DFT results

At the r²SCAN level, MgIrAl2 (space group Cmcm, #63) shows an iridium 5d density of states at the Fermi energy per eV per iridium atom of 0.34 and an aluminum 3p density of states at the Fermi energy per eV per aluminum atom of 0.41.
According to r²SCAN, Ca3LaIr8 (space group P3m1) has a calcium 3d density of states at the Fermi energy per eV per calcium atom of 0.14, a lanthanum 5d density of states at the Fermi energy per eV per lanthanum atom of 0.27, a lanthanum 4f density of states at the Fermi energy per eV per lanthanum atom of 0.049 and an iridium 5d density of states at the Fermi energy per eV per iridium atom of 0.72.
At the r²SCAN level, NbCoRuGa (space group F-43m, #216) shows a niobium 4d density of states at the Fermi energy per eV per niobium atom of 0.44, a cobalt 3d density of states at the Fermi energy per eV per cobalt atom of 0.38, a ruthenium 4d density of states at the Fermi energy per eV per ruthenium atom of 0.33, a gallium 4s density of states at the Fermi energy per eV per gallium atom of 0.011 and a gallium 4p density of states at the Fermi energy per eV per gallium atom of 0.19.
At the r²SCAN level, La2Pd3SnGe4 (space group P-4m2, #115) shows a lanthanum 5d density of states at the Fermi energy per eV per lanthanum atom of 0.38, a lanthanum 4f density of states at the Fermi energy per eV per lanthanum atom of 0.070, a palladium 4d density of states at the Fermi energy per eV per palladium atom of 0.18, a tin 5s density of states at the Fermi energy per eV per tin atom of 0.047, a tin 5p density of states at the Fermi energy per eV per tin atom of 0.13 and a germanium 4s density of states at the Fermi energy per eV per germanium atom of 0.040.